We ran MACE-MPA-0 (machine-learned potential) on MgAgInSn (Cm) and found that its cell volume V (8 atoms) is 199.8 Å³.
When monoclinic Zn2Al2Au2Sc3 (Cm, No. 8) is calculated with HSE06, the unit cell volume (Z = 2) is 326.7 Å³ and the volume per atom is 18.15 Å³.
When rhombohedral CrCuS2 (R3m, No. 160) is calculated with PBEsol, the unit cell volume (hexagonal axes) is 187.8 Å³ and the number of formula units Z is 3.
We ran HSE06 on tetragonal double perovskite GaSr2SbO6 and found that its volume of the conventional unit cell is 243.2 Å³ and its number of formula units Z is 2.
We ran LDA on rhombohedral GaInS2 (R3m, No. 160) and found that its cell volume (hexagonal axes) is 271.2 Å³, its number of atoms in the cell is 12 and its volume per atom is 22.60 Å³.
We ran PBE on monoclinic Fe2NaRbO4 (Pc, No. 7) and found that its cell volume V is 265.8 Å³ and its number of formula units Z is 2.
When monoclinic Cd3SSe2 (Cc, No. 9) is calculated with HSE06, the cell volume V (24 atoms) is 666.4 Å³.
When trigonal Sn3CuAu2 (P-3m1, No. 164) is calculated with PET-OMat-S (machine-learned potential), the cell volume (Z = 2) is 268.5 Å³ and the volume per atom is 22.38 Å³.
When rhombohedral ScCsS2 (R3m, No. 160) is calculated with PET-MAD-S 1.6+D3(BJ) (machine-learned potential), the unit-cell volume (hexagonal axes) is 306.2 Å³ and the number of formula units Z is 3.
We ran HSE06 on tetragonal IrFeRbAs2 (I-4m2, No. 119) (remark: doubtful) and found that its unit cell volume (10 atoms) is 224.0 Å³.
When epsilon-FeSi is calculated with PBE, the volume of the unit cell (Z = 4) is 87.99 Å³.
We ran PBEsol on orthorhombic ZnTiZrSi (F222, No. 22) and found that its unit-cell volume (Z = 4) is 255.0 Å³.
We ran PBEsol on hexagonal Pd4SiGe (P-6m2, No. 187) and found that its unit cell volume is 85.38 Å³ and its number of atoms in the cell is 6.
We ran HSE06 on rhombohedral IrHgF6 (R-3, No. 148) and found that its cell volume (hexagonal axes, 24 atoms) is 369.0 Å³ and its volume per atom is 15.38 Å³.
When SiBiTe3 (P-31m) is calculated with BEEF-vdW, the unit cell volume (Z = 2) is 370.7 Å³ and the volume per atom is 37.07 Å³.
We ran HSE06 on In4NPAs2 (P-4m2) and found that its unit-cell volume is 190.9 Å³ and its number of formula units Z is 1.
When hexagonal Rb3As is calculated with MACE-MPA-0 (machine-learned potential), the cell volume V is 350.3 Å³ and the number of atoms in the cell is 8.
We ran r2SCAN on triclinic Zr2InTl3O10 (P-1, No. 2) and found that its cell volume (16 atoms) is 214.9 Å³.
When Ta5WV4 (P4/mmm) is calculated with HISS, the cell volume V is 158.6 Å³, the number of atoms in the cell is 10 and the volume per atom is 15.86 Å³.
When rutile-type IrO2 is calculated with PBEsol, the volume of the unit cell (6 atoms) is 63.06 Å³.
We ran HSE06 on Hf7Ni6 (R-3m) and found that its unit cell volume (hexagonal axes, 39 atoms) is 632.5 Å³ and its volume per atom is 16.22 Å³.
When monoclinic PtCs2Te2 (C2/m, No. 12) is calculated with HSE06, the cell volume V (10 atoms) is 388.2 Å³.
When cubic NiCo3Ir4Zr4Hf4 (P-43m, No. 215) is calculated with r2SCAN (remark: not the ground state), the unit cell volume (Z = 1) is 273.0 Å³.
When orthorhombic CoCeSi (Pnma, No. 62) is calculated with r2SCAN, the volume of the conventional unit cell (12 atoms) is 202.1 Å³ and the volume per atom is 16.84 Å³.